ordered GeSe₀.₂₅Te₀.₇₅ (space group Cm) (biaxial ε∥ = -2.4%, (001) plane) was studied in hybrid DFT (HSE06), where its maximum distance from Se to its first-shell neighbors equals 2.700 angstrom and its out-of-plane strain ε⊥ for the (001) orientation equals 2.576 %.